crystal; space group; method; cell volume (Z = 1) [Å³]
trigonal Ga2ZnGeO6; P-3m1; rev-vdW-DF2; 113.3